Q: What does CAM-B3LYP give for 2H-tungsten diselenide (geometry optimized at the r²SCAN+rVV10 level)?
A: The calculated E_g is 3.86 eV.
As measured, WSe2 (P63/mmc) has a band gap of 1.2 eV (layer-type).

Task: estimate the G0W0+BSE result for Ca2HfTiO6 in I4/m (at 6 GPa).
Answer: binding energy of the lowest zero-momentum exciton 0.480 eV, lowest dipole-allowed exciton energy 4.616 eV and refractive index at λ = 589 nm from the Bethe–Salpeter equation 2.236

Q: What does HISS give for cubic yttria (structure from r2SCAN relaxation)?
A: The calculated E_g is 6.42 eV.
When it is measured, the band gap is 5.6 eV (cubic).

Task: estimate the r2SCAN with HSE06 band edges result for RhGa/CdSe(000-1) (remark: this method failed its lab check).
Answer: Schottky barrier Φ_n 0.35 eV and Schottky barrier Φ_p 1.06 eV

Task: estimate the r2SCAN+U result for orthorhombic manganese gallate (MnGa2O4) in Imma.
Answer: magnetic moment 0.00 μB per atom

Task: estimate the PET-OMAD-S (machine-learned potential) result for orthorhombic Ag2HgSnS2Te2 in Fmm2.
Answer: bulk modulus 48 GPa

Q: What does HSE06 give for Y6ZnTe5 in C2/m?
A: The calculated energy gap including spin-orbit interaction is 0.00 eV.

Q: What does SCAN give for LaCo in R-3m (remark: doubtful: it includes the strain energy of another functional's geometry)?
A: The heat of formation is -0.01 eV per atom.

Q: What does PET-MAD-S 1.6 (machine-learned potential) give for the (0001) face of hexagonal Mo3InS3 in P6_3/m (6.6 Å slab)?
A: The surface energy is 1.14 J/m2.

Q: What does r2SCAN+rVV10 give for Nb2PdSe6 in C2/m?
A: The Im ε_inter at ħω = 0.5 eV is 21, the Im ε_inter at ħω = 0.75 eV is 7.9, the Im ε_inter at ħω = 1 eV is 6.1, the Im ε_inter at ħω = 1.25 eV is 6.8, the Im ε_inter at ħω = 1.5 eV is 6.5 and the Im ε_inter at ħω = 2 eV is 10.

Q: What does r2SCAN give for NbPd12In3 in P4/mmm?
A: The average partial charge on niobium by Bader partitioning is 1.55 e, the average partial charge on palladium by Bader partitioning is -0.34 e and the average partial charge on indium by Bader partitioning is 0.83 e.

Q: What does HSE06 give for triclinic Ti2V2O7 in P1?
A: The high-frequency dielectric constant is 4.93, the refractive index is 2.22, the birefringence δ is 0.465, the optical reflectivity at photon energies below E_g is 0.144 and the electronic polarisability is 18.0 Å³ per formula unit.